Simulation summary

Crystal & Symmetry & Theory & Result \\
\hline
LiCaNp2O8 & C2/m & r2SCAN meta-GGA & unit cell volume (24 atoms) 329.0 Å³ \\
Cd$_5$S$_2$Se$_3$ & I4/mmm, tetragonal & r2SCAN meta-GGA & unit cell volume 439.9 Å³; number of formula units Z 2 \\
YSiBr & P4/nmm, tetragonal & r2SCAN meta-GGA & unit cell volume (Z = 2) 144.7 Å³ \\
NaCeSn$_2$Br$_8$ & P2/m, monoclinic & r2SCAN+U & unit cell volume 424.3 Å³; number of atoms in the cell 12 \\
MnCo$_5$Ga$_6$ & Immm, orthorhombic & PET-OMat-S (machine-learned potential) & unit cell volume 294.2 Å³; number of atoms in the cell 24 \\
Al2GeSiS6 & Cc & r2SCAN+rVV10 & unit cell volume 929.6 Å³; number of formula units Z 4 \\
PtAsTe & Pmn2$_1$, orthorhombic & BLYP & unit cell volume (6 atoms) 146.9 Å³ \\
Fe$_2$PdAl$_3$ & Pmmm, orthorhombic & r2SCAN meta-GGA & unit cell volume (6 atoms) 78.42 Å³ \\